Calculated properties

r2SCAN with HSE06 band edges predicts that MnCoSi deposited on H-terminated diamond(111) (remark: this method failed its lab check) has a Schottky barrier to the conduction band of 4.77 eV and a Schottky barrier to the valence band of 0.52 eV.

r2SCAN+rVV10 with HSE06 band edges gives the Co(0001)–1L ZrSe2 interface (remark: this method failed a lab check: a barrier's change between two contacts, against spectra) a Schottky barrier to the conduction band of 0.276 eV and a Schottky barrier to the valence band of 0.766 eV.

r2SCAN with hybrid band edges predicts that amorphous Ga0.7Al0.3O1.09N0.27 on GaN (remark: a learned potential made the glass; this method failed a lab check: barrier for electrons) has a ΔEc (barrier for electrons) of 0.622 eV.

r2SCAN+rVV10 with HSE06 band edges predicts that the IrTe2–1L SnSe interface (remark: this method failed a lab check: a barrier's change between two contacts, against spectra) has a Schottky barrier to the conduction band of 1.29 eV and a Schottky barrier to the valence band of 0.255 eV.

r2SCAN+rVV10 with HSE06 band edges predicts that Sb(0001) on ZnO(10−10) (wurtzite structure) has a Schottky barrier to the conduction band of 0.388 eV.

r2SCAN+rVV10 with HSE06 band edges gives Pb(111) deposited on MgAl2O4(001) (spinel structure) a Schottky barrier to the conduction band of 3.27 eV.

r2SCAN with HSE06 band edges gives V3Si deposited on InAs(100) (remark: this method failed a lab check: a barrier's change between two contacts on one III–V crystal; this method failed a lab check: a barrier's change between two nitrides or other such compounds on Si or Ge) a Schottky barrier to the conduction band of -0.261 eV and a Schottky barrier to the valence band of 0.510 eV.

r2SCAN+rVV10 with HSE06 band edges gives Sb2Te(0001) deposited on GeS(100) (remark: this method failed a lab check: a barrier's change between two metals on one substrate) a Schottky barrier to the conduction band of 0.92 eV and a Schottky barrier to the valence band of 0.77 eV.

r2SCAN+rVV10 with HSE06 band edges gives Pm-3n Mo3Ge(100) on P2/c ScNbO4(010) (remark: this method failed a lab check: a barrier's change between two metals on one substrate) a Schottky barrier to the conduction band of 0.710 eV and a Schottky barrier to the valence band of 4.43 eV.

r2SCAN+rVV10 with HSE06 band edges predicts that Ag(001) deposited on La-terminated La2SiO5(010) (X1 oxyorthosilicate structure) has a Schottky barrier to the conduction band of 2.76 eV.

HSE06 hybrid DFT gives PtSi(001)/Si(001) interface with As substituted for Si (0.84×10¹⁴ cm⁻²) (remark: a nearly equal site gives another shift; an idealized interface; the same calculation in r2SCAN failed its lab check) an electron Schottky barrier height of 0.77 eV and a Schottky barrier height for holes of 0.38 eV.

r2SCAN+rVV10 with HSE06 band edges predicts that Cu(111) deposited on LaP(100) (remark: this method failed a lab check: a barrier's change between two metals on one substrate) has a Schottky barrier to the conduction band of -0.43 eV and a Schottky barrier to the valence band of 0.50 eV.